formula	symmetry	method	remark	result
Ta4CrW3N4	I4mm	MACE-MPA-0 (machine-learned potential)	-	volume of the unit cell (24 atoms) 290.0 Å³
monoclinic WMo2Se3Te3	Cm, #8	PET-OMat-S+D3(BJ) (machine-learned potential)	-	volume of the unit cell (18 atoms) 398.6 Å³
MgSnO2	P4mm	rVV10	-	volume of the unit cell (Z = 1) 72.44 Å³
orthorhombic RbMg3CdP3	Pmm2, #25	PBEsol	-	volume of the unit cell 191.5 Å³; number of formula units Z 1; volume per atom 23.94 Å³
ScPd2Cu	Fm-3m	r²SCAN	-	volume of the unit cell (Z = 4) 244.0 Å³; volume per atom 15.25 Å³
orthorhombic LiNi5	Cmmm, #65	PBEsol	-	volume of the unit cell (12 atoms) 124.7 Å³
Sr2CaBi2	Cmc21	r²SCAN	doubtful: it relaxed to a cell whose proportions differ from the given one's by over 8%	volume of the unit cell 790.2 Å³; number of formula units Z 4
tetragonal CsInCl3	I4/m, #87	rev-vdW-DF2	-	volume of the unit cell 3174 Å³; number of formula units Z 20
tetragonal InSb2O4Br	P4/mmm, #123	vdW-DF	-	volume of the unit cell (Z = 1) 140.9 Å³; volume per atom 17.61 Å³
tetragonal LiMgCd	I4mm, #107	r²SCAN	-	volume of the unit cell 115.8 Å³; number of atoms in the cell 6; volume per atom 19.30 Å³
rhombohedral ZrTa3Fe8	R3m, #160	r²SCAN	-	volume of the unit cell (hexagonal axes, Z = 3) 495.7 Å³
wurtzite BP	P63mc	LDA	-	volume of the unit cell 45.36 Å³; number of formula units Z 2
tetragonal V2O5	P4/nmm, #129	r2SCAN+rVV10	-	volume of the unit cell (14 atoms) 175.4 Å³; volume per atom 12.53 Å³
tetragonal CaSc2Si2	I4/mmm, #139	r²SCAN	-	volume of the unit cell 226.9 Å³; number of formula units Z 2
rhombohedral MgCd4O5	R3m, #160	PBE+D3(BJ)	-	volume of the unit cell (hexagonal axes, 30 atoms) 474.4 Å³
HfTiO4	I-4m2	PET-OMAD-S (machine-learned potential)	-	volume of the unit cell (12 atoms) 150.7 Å³